| Crystal | Symmetry | Case | Theory | Result |
|---|---|---|---|---|
| Ti3TaCd2C2 | P3m1 | - | r2SCAN | mean atomic volume 15.0 Å3/atom |
| K3SiTe3 | C2/m | electrons | HSE06 + spin-orbit coupling | absolute Seebeck coefficient S(T = 600 K) at doping level N = 1e+18 cm⁻³ -581 uV/K; absolute Seebeck coefficient S(T = 600 K) at doping level N = 1e+19 cm⁻³ -384 uV/K; absolute Seebeck coefficient S(T = 600 K) at doping level N = 1e+20 cm⁻³ -198 uV/K; absolute Seebeck coefficient S(T = 600 K) at doping level N = 1e+21 cm⁻³ -55 uV/K |
| Zr3GeO8 | I-42m | negative charge carriers (e⁻) | HSE06 + spin-orbit coupling | absolute Seebeck coefficient S(T = 600 K) at doping level N = 1e+18 cm⁻³ -757 uV/K; absolute Seebeck coefficient S(T = 600 K) at doping level N = 1e+19 cm⁻³ -559 uV/K; absolute Seebeck coefficient S(T = 600 K) at doping level N = 1e+20 cm⁻³ -363 uV/K; absolute Seebeck coefficient S(T = 600 K) at doping level N = 1e+21 cm⁻³ -184 uV/K |
| Cu3Co9O16 | C222 | - | r²SCAN+U | electron DOS mass mde 16 m_e; NC (300 K) 1.6e+21 cm⁻³; energy of the next same-spin conduction band above the lowest conduction band 0.01 eV; hole effective mass 6.7 m_e; valence-band density-of-states effective mass 9.8 m_e; VB effective density of states at 300 K 7.7e+20 cm⁻³ |
| A15 V3Co | - | - | r2SCAN | λ 0.27; Σλ_ν/λ for the three lowest phonon branches (ν = 1–3) 12 %; superconducting Tc 0.00 K; anisotropic Tc 0.00 K; phonon-enhanced Sommerfeld coefficient 5.9 mJ/(K² mol of formula units); N_↑(EF) + N_↓(EF) 0.49 per eV per atom |
| YMg11In | C2/m | - | r2SCAN | spectral width of the hyperbolic regime 0.00 eV; ⟨ε2^inter⟩ (800–2500 nm) 63 |
| Ba3HfO5 | Immm | - | r2SCAN | magnetic moment 0.00 μB per atom |
| Mn3FeCo2 | P4/mmm | - | r2SCAN | magnetic moment 2.33 μB per atom |
| ordered CdTe0.8S0.2 | R3m | - | r²SCAN+rVV10 and r²SCAN | αe 0.349; polaron binding energy for electrons 8.2 meV; conduction-band polaron mass 0.12 m_e; Frohlich coupling strength for holes 0.804; hole polaron binding energy 19 meV; effective LO phonon energy ħω_LO 23 meV |
| Sn2BiTe | I4_1/amd | - | r²SCAN+rVV10 | unscreened Drude plasma energy 6.02 eV; lowest bare plasma energy over all polarisations 5.97 eV; first (lowest) plasmon energy 14.49 eV; plasmonic figure of merit −ε′/ε″ at 633 nm 0.94; solar absorptance αs (opaque) 22 %; visible light transmittance of a 10 nm film 13 % |
| Y2BeO4 | I4/mmm | - | r2SCAN | magnetic moment 0.00 μB per atom |
| olivine-type Ca2GeO4(100) on half-Heusler LiZnN(100) | - | - | r²SCAN+rVV10 with HSE06 band edges | Ev(Ca2GeO4) - Ev(LiZnN) -3.57 eV; Ec(Ca2GeO4) - Ec(LiZnN) -0.02 eV |
| Sc6Al2O | Fm-3m | - | r2SCAN | bulk elastic modulus 84 GPa |
| tetragonal WSi2(110) on cubic Ge(111) | - | - | r²SCAN+rVV10 | minimum distance across the interface d_min 2.43 Å; potential step due to the interface dipole -0.671 eV |
| Sr2TiSnO6 | C2/m | electrons | r²SCAN + spin-orbit coupling | maximum power factor divided by relaxation time at 300 K 22 ×10¹⁰ W/(m K² s); maximum power factor divided by relaxation time at 600 K 29 ×10¹⁰ W/(m K² s); maximum power factor divided by relaxation time at 900 K 28 ×10¹⁰ W/(m K² s) |
| NiGaO3 | P-1 | T/K = 600 | r²SCAN+U | κL along a 6.6 W/(m K); b-direction phonon thermal conductivity kph 6.3 W/(m K); c-axis lattice thermal conductivity 6.9 W/(m K) |